Calculated properties

Task: estimate the r²SCAN result for orthorhombic Ta-Pd compound TaPd2 [#71].
Answer: √⟨u_a²⟩ of Ta at 298 K 0.079 Å, root mean square displacement (RMSD) of Ta along the crystallographic b axis at 298 K 0.063 Å, root-mean-square displacement of tantalum along the c axis at 298 K 0.063 Å, √⟨u_a²⟩ of Pd at 298 K 0.075 Å, root mean square displacement (RMSD) of Pd along the crystallographic b axis at 298 K 0.073 Å and root-mean-square displacement of palladium along the c axis at 298 K 0.064 Å

Q: What does r²SCAN give for hexagonal lithium tantalum niobium oxide (Li2TaNbO4) [#187]?
A: The root-mean-square displacement of oxygen along the c axis at 298 K is 0.061 Å and the √⟨u_⊥c²⟩ of O at 298 K is 0.063 Å.